| crystal | symmetry | theory | energy above the hull (EAH) [meV per atom] | E_coh [eV atom⁻¹] | D(EF) [per eV per atom] | bare linear specific-heat coefficient γb [mJ/(mol K²)] | mass per unit volume [g/cm³] | spin-orbit-corrected formation energy per atom [eV atom⁻¹] |
|---|---|---|---|---|---|---|---|---|
| La-Ir-Au compound La2Ir2Au | Immm | r²SCAN | 88 | 5.86 | 0.60 | 7.05 | 12.61 | -0.748 |